Simulation summary

Calculations on ThRhAl [#189] with DFT-r2SCAN yield a unit cell volume of 184.7 Å³ and a number of atoms in the cell of 9. With DFT-r2SCAN, we obtain for Na2GeO3 [Cmc21] a unit-cell volume of 329.8 Å³, a number of formula units Z of 4 and a volume per atom of 13.74 Å³. With GFN1-xTB (tight binding), we obtain for Al2GaP3 [Cm] a volume of the unit cell of 522.1 Å³ and a number of atoms in the cell of 24. Calculations on SrN6 [#70] with DFT-PBEsol yield a unit cell volume of 820.8 Å³ and a number of atoms in the cell of 56. Calculations on ScPb2TaO6 [#25] with DFT-PBE yield a cell volume V (Z = 1) of 141.9 Å³. With DFT-r2SCAN, we obtain for TiVGeC [#164] a unit cell volume of 99.92 Å³ and a number of atoms in the cell of 8. Calculations on V2Rh2GaAl [P-6m2] with optPBE-vdW yield a unit cell volume of 83.94 Å³, a number of formula units Z of 1 and a volume per atom of 13.99 Å³. With DFT-r2SCAN, we obtain for LiMgAlF6 [P2] a cell volume (Z = 2) of 173.9 Å³. Calculations on W5Mo [#65] with EAM (force field) yield a unit-cell volume (12 atoms) of 190.1 Å³. Calculations on Cs3Tl3PbI8 [R-3m] with r2SCAN+rVV10 yield a cell volume (hexagonal axes) of 2286 Å³, a number of formula units Z of 3 and a volume per atom of 50.79 Å³. Calculations on Hf3Mn2Ag [#123] with DFT-PBEsol yield a unit cell volume (Z = 1) of 98.83 Å³. With SevenNet-0 (machine-learned potential), we obtain for SrRuO3 [Imma] a volume of the unit cell of 251.4 Å³, a number of atoms in the cell of 20 and a volume per atom of 12.57 Å³. Calculations on Sr2LaTaO6 [#148] with SevenNet-0 (machine-learned potential) yield a unit-cell volume (hexagonal axes) of 467.5 Å³, a number of atoms in the cell of 30 and a volume per atom of 15.58 Å³. Calculations on Li3Ga2 [#166] with DFT-r2SCAN yield a volume of the unit cell (hexagonal axes) of 223.9 Å³ and a number of atoms in the cell of 15. Calculations on GdRu2Al10 [#63] with PBE+U yield a unit cell volume (Z = 4) of 856.4 Å³. With DFT-r2SCAN, we obtain for ordered Ba0.5Ca0.5CuAs0.5P0.5 [#12] a cell volume V (24 atoms) of 515.7 Å³. With AM05, we obtain for La3ZnCdSn2 [#44] a volume of the unit cell (14 atoms) of 401.1 Å³ and a volume per atom of 28.65 Å³. With SCAN, we obtain for CsPH [#1] a volume of the unit cell (Z = 2) of 194.1 Å³. With r2SCAN+rVV10, we obtain for Y4BiPTe2 [P2/m] a conventional cell volume of 223.8 Å³ and a number of atoms in the cell of 8. With DFT-HSE06, we obtain for NiCr2TiO6 [#146] a cell volume V (hexagonal axes, Z = 3) of 294.4 Å³. Calculations on TiNbMoZn [#99] with DFT-r2SCAN yield a unit cell volume (4 atoms) of 64.09 Å³. Calculations on RuAuF6 [#148] with MACE-MPA-0 (machine-learned potential) yield a unit cell volume (hexagonal axes) of 375.4 Å³ and a number of formula units Z of 3. With DFT-PBEsol, we obtain for Cs2KVCl6 [Fm-3m] a conventional cell volume (Z = 4) of 1189 Å³. Calculations on CaNi3Pt4O12 [#204] with PBE+U yield a cell volume (Z = 2) of 440.8 Å³ and a volume per atom of 11.02 Å³.